According to DFT-PBEsol, ordered In0.25Ga0.25Al0.5Sb (space group No. 16) has a unit cell volume of 191.2 Å³ and a number of atoms in the cell of 8.
According to DFT-PBEsol, ordered Ba0.75Ca0.25S (space group No. 51) has a unit cell volume (16 atoms) of 475.2 Å³.
At the MS2 level, B2 AgZn shows a unit cell volume of 30.31 Å³ and a number of atoms in the cell of 2.
According to DFT-PBE, CsCl-type RhIn (space group No. 221) has a unit cell volume of 33.94 Å³, a number of formula units Z of 1 and a volume per atom of 16.97 Å³.
At the hybrid DFT (HSE06) level, MgZn3S2Te2 (space group C2) shows a unit cell volume of 399.4 Å³, a number of atoms in the cell of 16 and a volume per atom of 24.96 Å³.
At the r2SCAN+rVV10 level, Rb2NdYSe4 (space group No. 10) shows a unit cell volume (Z = 1) of 249.6 Å³.
According to PET-OMat-S (machine-learned potential), magnesium silicon arsenide (space group No. 156) has a unit cell volume (4 atoms) of 98.79 Å³ and a volume per atom of 24.70 Å³.
At the DFT (r2SCAN) level, Zr2Au (space group I4/mmm) shows a unit cell volume of 126.8 Å³, a number of atoms in the cell of 6 and a volume per atom of 21.14 Å³.
According to DFT-PBE, zirconium(III) iodide (space group No. 59) has a unit cell volume of 773.3 Å³ and a number of formula units Z of 4.
According to optB88-vdW, TiMoS2Se2 (space group P3m1) has a unit cell volume of 122.0 Å³ and a number of formula units Z of 1.
According to DFT (r2SCAN), ordered Zr0.5Ti0.5O2 (space group No. 125) has a unit cell volume (12 atoms) of 126.8 Å³ and a volume per atom of 10.56 Å³.
According to DFT (r2SCAN), LaAlSn (space group No. 156) has a unit cell volume of 81.69 Å³, a number of formula units Z of 1 and a volume per atom of 27.23 Å³.
At the DFT (r2SCAN) level, In2RuO6 (space group No. 121) shows a unit cell volume (Z = 2) of 230.4 Å³.
According to DFT-PBEsol, Fe4CoNiB4 (space group No. 12) has a unit cell volume of 168.4 Å³ and a number of formula units Z of 2.
At the HSE06+D3 level, B3As2P (space group No. 9) shows a unit cell volume (24 atoms) of 300.2 Å³.
At the PET-OMAD-S (machine-learned potential) level, Cd4Hg2SSe5 (space group No. 156) shows a unit cell volume (Z = 1) of 333.3 Å³ and a volume per atom of 27.78 Å³.
According to DFT (r2SCAN), Na2CaMn2GeV2O12 (space group No. 142) has a unit cell volume of 1859 Å³, a number of formula units Z of 8 and a volume per atom of 11.62 Å³.
At the DFT-PBEsol level, ordered Ba0.5Ca0.5Au (space group No. 225) shows a unit cell volume of 428.1 Å³ and a number of atoms in the cell of 16.
According to PET-OMAD-S (machine-learned potential), Zn4Al (space group C2/m) has a unit cell volume of 146.3 Å³, a number of atoms in the cell of 10 and a volume per atom of 14.63 Å³.
According to r2SCAN+rVV10, C9H15BN8 (space group No. 2) has a unit cell volume of 608.5 Å³, a number of formula units Z of 2 and a volume per atom of 9.220 Å³.
According to rev-vdW-DF2, GST427 (space group No. 166) has a unit cell volume (hexagonal axes, 39 atoms) of 1137 Å³.
According to DFT (r2SCAN), BeCdSi2P4 (space group No. 82) has a unit cell volume of 302.4 Å³ and a number of formula units Z of 2.
According to HISS+SOC, C15 NbCr2 (space group Fd-3m) has a unit cell volume (24 atoms) of 322.1 Å³.
At the MACE-MPA-0 (machine-learned potential) level, Cs2RhCl4IBr (space group No. 107) (remark: doubtful: it relaxed to a cell whose proportions differ from the given one's by over 8%) shows a unit cell volume of 647.6 Å³ and a number of atoms in the cell of 18.
At the HSEsol level, MgAl2Se4 (space group P3m1) shows a unit cell volume of 648.8 Å³ and a number of formula units Z of 4.
At the DFT (r2SCAN) level, lead hafnium oxide (space group No. 161) shows a unit cell volume (hexagonal axes) of 427.5 Å³ and a number of formula units Z of 6.
According to SevenNet-l3i5 (machine-learned potential), InBiO2 (space group No. 194) has a unit cell volume of 157.8 Å³, a number of formula units Z of 2 and a volume per atom of 19.72 Å³.
According to hybrid DFT (HSE06), RbAgGeF6 (space group F-43m) has a unit cell volume of 633.6 Å³, a number of formula units Z of 4 and a volume per atom of 17.60 Å³.
At the GFN1-xTB (tight binding) level, NbMo3S4Se4 (space group No. 156) (remark: doubtful: it relaxed to a cell whose proportions differ from the given one's by over 8%) shows a unit cell volume (12 atoms) of 218.9 Å³.
According to DFT-PBEsol, CaPt2GaSn (space group No. 129) has a unit cell volume of 200.3 Å³, a number of formula units Z of 2 and a volume per atom of 20.03 Å³.
According to mBEEF, ZnHgSn2As4 (space group No. 82) has a unit cell volume of 430.8 Å³, a number of formula units Z of 2 and a volume per atom of 26.92 Å³.
At the DFT (r2SCAN) level, ZnGa4ON4 (space group No. 186) shows a unit cell volume of 230.2 Å³ and a number of atoms in the cell of 20.